Computed values

Formula	Symmetry	Case	Functional	Result
In2Ga2AsP3	R3m	at 2 GPa	SevenNet-0 (machine-learned potential)	softest optical mode frequency at q = 0 (negative if unstable) 21.26 cm⁻¹
K₂GaInO₄ (potassium gallium indium oxide)	P2/m	-	MACE-MPA-0+D3(BJ) (machine-learned potential)	softest optical mode frequency at q = 0 (negative if unstable) 102.0 cm⁻¹
intermetallic Ag₂ZnGa	Cmmm	-	PBEsol	softest optical mode frequency at q = 0 (negative if unstable) -35.33 cm⁻¹
Ba₃HfZr₂O₉ (barium hafnium zirconium oxide)	P-3m1	+1.12% [0001]/[11-20] shear strain	HSE06	softest optical mode frequency at q = 0 (negative if unstable) 85.45 cm⁻¹
CuZnAs (copper zinc arsenide)	P6₃mc	-	HSE12s	softest optical mode frequency at q = 0 (negative if unstable) 40.24 cm⁻¹
In₂Sc₃Ga₂N₇ (indium scandium gallium nitride)	I4mm	-	MACE-MPA-0 (machine-learned potential)	softest optical mode frequency at q = 0 (negative if unstable) -172.2 cm⁻¹
D022 NbAl₃	-	uniaxial [100] strain of -1%	r2SCAN	softest optical mode frequency at q = 0 (negative if unstable) 175.7 cm⁻¹
KHS	I4/m	-	PBEsol	softest optical mode frequency at q = 0 (negative if unstable) 64.20 cm⁻¹; average ε∞ 3.589; zero-frequency electronic refractive index (directional average) 1.895; optical birefringence (extraordinary minus ordinary) -0.136